{"formula": "zinc-blende boron nitride", "case": "substitutional C on the B site paired with H at an interstitial site (C(B)–Hᵢ)", "xc": "hybrid DFT (HSE06)", "pair binding energy (C(B)⁺ + Hᵢ⁺ -> (C(B)-Hᵢ)²⁺, positive means attraction) [eV]": -0.66, "pair binding energy (C(B)⁺ + Hᵢ⁰ -> (C(B)-Hᵢ)⁺, positive means attraction) [eV]": 1.74, "pair binding energy (C(B)⁺ + Hᵢ⁻ -> (C(B)-Hᵢ)⁰, positive means attraction) [eV]": 3.11, "pair binding energy (C(B)⁻ + Hᵢ⁻ -> (C(B)-Hᵢ)²⁻, positive means attraction) [eV]": 2.18}